Simulation summary

DFT (r2SCAN) run on hexagonal WRh2Ba3O9 in P63/mmc, No. 194 finished: elastic stiffness constant C11 = 233 GPa, elastic stiffness constant C12 = 91.3 GPa, elastic stiffness constant C13 = 99.6 GPa, elastic stiffness constant C33 = 250 GPa, elastic stiffness constant C44 = 52.3 GPa
DFT (r2SCAN) run on cubic SnAgPd2 in Fm-3m, No. 225 finished: elastic stiffness constant C11 = 152 GPa, elastic stiffness constant C12 = 140 GPa, elastic stiffness constant C44 = 64.4 GPa
DFT (r2SCAN) run on Y6IrS5 in C2/m finished: elastic stiffness constant C46 = 13.0 GPa
DFT (r2SCAN) run on triclinic IrCuF6 in P-1, No. 2 finished: elastic stiffness constant C44 = 28.4 GPa, elastic stiffness constant C55 = 40.9 GPa, elastic stiffness constant C66 = 27.7 GPa, elastic stiffness constant C14 = 15.1 GPa, elastic stiffness constant C15 = -5.9 GPa, elastic stiffness constant C16 = -2.4 GPa